When B4LaW (space group Pbam) is calculated with r2SCAN, the electron effective mass is 0.53 m_0.

We ran r2SCAN+D3(BJ) on ordered InSe0.625S0.375 (space group Cm) and found that its directionally averaged hole effective mass (harmonic mean) is 0.264 m_0 and its mixing enthalpy with respect to R-3m InS and R-3m InSe is 3.078 meV per atom.

When Rh2TiZn (space group Fm-3m) is calculated with r2SCAN, the magnetic moment per atom is 0.00 μ_B/atom.

When LaMgRu (space group P-62m) is calculated with r2SCAN, the zz component of the La electric-field-gradient tensor in its principal axis system is -4.99 ×10²¹ V/m², the ηQ(La) is 0.83, the magnitude of e²qQ/h at the La site is 24.8 MHz, the max. NQR freq. (La) is 4.93 MHz, the zz component of the Mg electric-field-gradient tensor in its principal axis system is -0.81 ×10²¹ V/m² and the ηQ(Mg) is 0.08.

We ran r2SCAN on O8Te3Yb (space group P-1) and found that its NN Te–O separation is 1.88 angstrom and its NN Yb–O separation is 2.34 angstrom.

When Ca2O6RuZr (space group P2_1/c) is calculated with HSE06, the theoretical minimum direct band gap is 1.85 eV.

When BiGd3O7 (space group P-1) is calculated with r2SCAN, the average QTAIM atomic volume of Gd is 14.7 Å³, the average QTAIM atomic volume of Bi is 12.9 Å³ and the average QTAIM atomic volume of O is 14.4 Å³.

We ran r2SCAN on B2Fe6P (space group Immm) and found that its magnetic moment per atom is 1.50 μ_B/atom.

We ran r2SCAN on CaCu3P2 (space group C2/m) and found that its elastic tensor component C44 is 48.2 GPa, its elastic tensor component C55 is 60.4 GPa, its elastic tensor component C66 is 45.7 GPa, its elastic tensor component C15 is -21.7 GPa, its elastic tensor component C25 is 2.2 GPa and its elastic tensor component C35 is 0.3 GPa.

When PtRh5Ti2 (space group Pbam) is calculated with r2SCAN, the bare plasma frequency ωpl is 5.37 eV, the vF,rms is 5.08 ×10⁵ m/s, the bulk resistivity × electron mean free path is 9.23 ×10⁻¹⁶ Ω m², the ωp,min is 5.10 eV, the largest principal plasma frequency is 5.55 eV and the product of resistivity and electron mean free path along the most favourable axis is 8.78 ×10⁻¹⁶ Ω m².

We ran r2SCAN on Nb6MoIr (space group Amm2) and found that its interband part of Im ε(ω) at a photon energy of 3 eV is 19 and its interband part of Im ε(ω) at a photon energy of 5 eV is 17.

When Na2O4S-III is calculated with r2SCAN, the K0 is 49 GPa. Experimentally, Na2O4S (thenardite, Fddd) has a bulk modulus of 43.4 GPa (single crystal, 298 K, adiabatic).

We ran r2SCAN+rVV10 on As4EuNa5Ta (space group Cc) and found that its As 4p orbital occupancy per atom is 4.2 and its VBM-referenced center of mass of the occupied As 4p partial DOS is -2.44 eV.

We ran r2SCAN + spin-orbit coupling on holes in WMoSe4 (space group P-6m2) (remark: The undoped crystal's own electrons and holes change the coefficient by 10 μV/K or more up to 10¹⁸ per cm³ at 900 K, and the second set's often at heavier doping and lower temperature too. Those values hang on the gap, and on giving electrons and holes the same relaxation time. r2SCAN usually makes a gap too narrow. HSE06 gives these bands a gap of 1.30 eV) and found that its thermopower S with 1e+18 carriers/cm³ at room temperature is 512 μV K⁻¹, its thermopower S with 1e+19 carriers/cm³ at room temperature is 318 μV K⁻¹, its thermopower S with 1e+20 carriers/cm³ at room temperature is 146 μV K⁻¹ and its thermopower S with 1e+21 carriers/cm³ at room temperature is 30 μV K⁻¹.

When NaLa2FeO6 (space group R-3) is calculated with PBEsol, the wavenumber of the lowest-lying optical phonon at the Brillouin zone centre (negative if imaginary) is 87.14 cm⁻¹.

When Ag4Cu3 (space group I4mm) is calculated with r2SCAN, the electronic DOS in a window of about ±0.2 eV centered on the Fermi energy is 0.270 states/eV per atom.

When ordered ZnZr0.5Ti0.5 (space group P4mm) is calculated with HSE06, the wavenumber of the lowest-lying optical phonon at the Brillouin zone centre (negative if imaginary) is 125.4 cm⁻¹.

We ran HSE06 on BaBe2Cl8Mg (space group R-3) and found that its theoretical energy gap is 6.57 eV.

When the point defect F_S in Cu2In2S3Se (space group C2) (on the 4c site with fractional coordinates (0.25, 0.74, 0.72)) is calculated with HSE06 (remark: further charges may be stable), the (-/+) defect level above the top of the valence band is 1.04 eV and the (-/+) defect level below the bottom of the conduction band is 0.04 eV.

When KLi6ZrO6 (space group R-3m) is calculated with HSE06, the theoretical single-spin-channel band gap is 6.53 eV.

We ran r2SCAN+rVV10 on CdCl5SnTl (space group C2/c) and found that its zz component of the Tl electric-field-gradient tensor in its principal axis system is 12.3 ×10²¹ V/m², its ηQ(Tl) is 0.08, its zz component of the Cd electric-field-gradient tensor in its principal axis system is -4.49 ×10²¹ V/m², its ηQ(Cd) is 0.61, its zz component of the Sn electric-field-gradient tensor in its principal axis system is -7.45 ×10²¹ V/m² and its ηQ(Sn) is 0.08.

When CaRh3Zr2 (space group P4/mmm) is calculated with r2SCAN, the magnetic moment per atom is 0.00 μ_B/atom.

We ran BLYP on O5Os2P (space group I4_1/amd) (-2% uniaxial deformation along [001]) and found that its electronic DOS in a window of about ±0.4 eV centered on the Fermi energy is 0.132 states/eV per atom.

We ran r2SCAN+rVV10 on MgRbScTe3 (space group P2_1/m) and found that its Te 5p orbital occupancy per atom is 5.0 and its VBM-referenced center of mass of the occupied Te 5p partial DOS is -1.93 eV.